Calculated properties

LaFeO3 [R-3c] by DFT-PBEsol (remark: doubtful; other calculations of this phase find no net moment) => magnetic moment 2.93 μB per formula unit
Sc3AlHf3O12 [R3, #146] by DFT-PBE => magnetic moment 0.00 μB per formula unit
EuAl2Si2 [P-3m1, #164] by DFT-r2SCAN => magnetic moment 6.92 μB per formula unit
Ag3MgAl3S7 [R3, #146] by DFT-r2SCAN => magnetic moment 0.00 μB per formula unit
Tl2TaMoS4 [P-6m2] by rev-vdW-DF2 => magnetic moment 0.00 μB per formula unit
BaW2TeO9 [P21, #4] by DFT-r2SCAN => magnetic moment 0.00 μB per formula unit
K5Fe2MnO6 [I-42d, #122] by DFT-r2SCAN (remark: another spin order may be lower) => magnetic moment 12.00 μB per formula unit
CaOsRuO6 [P312, #149] by DFT-r2SCAN (remark: doubtful) => magnetic moment 0.00 μB per formula unit